DFT results

cubic AlMoCo₄ (F4̄3m) by EAM (force field) → unit cell volume (Z = 4) 318.1 Å³, volume per atom 13.25 Å³
trigonal TlMgInCl₆ (P3̄1c) by r2SCAN+rVV10 → unit cell volume 510.7 Å³, number of atoms in the cell 18, volume per atom 28.37 Å³
rhombohedral HgGeF₆ (R3̄) by vdW-DF2 → unit cell volume (hexagonal axes) 344.1 Å³, number of atoms in the cell 24, volume per atom 14.34 Å³
orthorhombic Ta₂AuAg (Pmma) by DFT-PBEsol → unit cell volume 137.7 Å³, number of atoms in the cell 8, volume per atom 17.22 Å³
CaEuAu2In4 (Amm2) by DFT-r2SCAN → unit cell volume 385.4 Å³, number of atoms in the cell 16, volume per atom 24.09 Å³
trigonal TaWAl₁₀ (P312) by DFT-PBE → unit cell volume (12 atoms) 190.2 Å³, volume per atom 15.85 Å³
zircon-type YVO₄ by DFT-HSE06 → unit cell volume 317.8 Å³, number of atoms in the cell 24
orthorhombic Ca₂NbO₄ (Pbca) by DFT-r2SCAN → unit cell volume (Z = 4) 375.5 Å³
orthorhombic RbZnI₃ (Cmc2₁) by DFT-PBEsol → unit cell volume 840.2 Å³, number of formula units Z 4
Sr2SnPbO6 (Fm-3m) by DFT-PBE → unit cell volume (Z = 4) 587.3 Å³
hexagonal Ta₂GeB (P6₃/mmc) by N12 → unit cell volume 114.8 Å³, number of formula units Z 2
orthorhombic La₂ScNb (Pmm2) by DFT-PBE → unit cell volume 113.5 Å³, number of atoms in the cell 4
Cu2OSe (C2) by PET-OMat-S (machine-learned potential) → unit cell volume 122.7 Å³, number of atoms in the cell 8
hexagonal AlN (P6̄m2) by DFT-PBE → unit cell volume (Z = 1) 17.99 Å³
tetragonal Sc₄Ni₅Zn (P4/mmm) by DFT-PBEsol → unit cell volume 144.6 Å³, number of atoms in the cell 10, volume per atom 14.46 Å³
orthorhombic Ag₂FeSnS₄ (Fmm2) by DFT-r2SCAN → unit cell volume 730.8 Å³, number of formula units Z 4, volume per atom 22.84 Å³
orthorhombic La₂ZrTe₄Se (Pnma) by r2SCAN+rVV10 → unit cell volume 936.3 Å³, number of formula units Z 4
trigonal Mn₅NiCu₄ (P3m1) by DFT-r2SCAN (remark: not the ground state; doubtful) → unit cell volume (10 atoms) 132.1 Å³
tetragonal Y₅Rh₄Au (P4/mmm) by DFT-r2SCAN → unit cell volume (10 atoms) 205.7 Å³
rhombohedral Ca₃CdFe₁₂Ti₁₆O₄₈ (R3) by r2SCAN+U → unit cell volume (hexagonal axes, 240 atoms) 2508 Å³
hexagonal Pd₅GeSb (P6₃cm) by r2SCAN+rVV10 → unit cell volume (42 atoms) 664.9 Å³
orthorhombic ScPdAg (Cmcm) by DFT-r2SCAN → unit cell volume (12 atoms) 210.1 Å³
tetragonal La₂InSb₄ (P4̄m2) by r2SCAN+rVV10 → unit cell volume (7 atoms) 214.9 Å³
monoclinic NaBa₁₄GdNi₁₆O₃₂ (Pm) by r2SCAN+U → unit cell volume 995.8 Å³, number of formula units Z 1, volume per atom 15.56 Å³
tetragonal Pd₇Co (I4/mmm) by MACE-MPA-0 (machine-learned potential) (remark: not the ground state) → unit cell volume (16 atoms) 240.8 Å³
trigonal Ba₃ScRu₂O₉ (P3̄m1) by DFT-r2SCAN → unit cell volume 199.5 Å³, number of formula units Z 1, volume per atom 13.30 Å³
monoclinic Lu₂S₃ (C2/c) by DFT-PBEsol → unit cell volume 461.8 Å³, number of formula units Z 4, volume per atom 23.09 Å³
triclinic C₁₂H₁₄F₃NO₄SSn (P1̄) by r2SCAN+rVV10 → unit cell volume (Z = 2) 729.4 Å³, volume per atom 10.13 Å³
trigonal Ba₂NiAg₃Si₂ (P3m1) by MACE-MPA-0 (machine-learned potential) → unit cell volume 196.1 Å³, number of formula units Z 1, volume per atom 24.51 Å³
InGaN2 (Pmn21) by GFN1-xTB (tight binding) → unit cell volume 119.2 Å³, number of formula units Z 2, volume per atom 14.90 Å³
Hf2ZrW3N6 (P3) by DFT-r2SCAN → unit cell volume 139.3 Å³, number of formula units Z 1
monoclinic GaAlB₂N₄ (Pm) by LAK → unit cell volume 66.90 Å³, number of formula units Z 1, volume per atom 8.363 Å³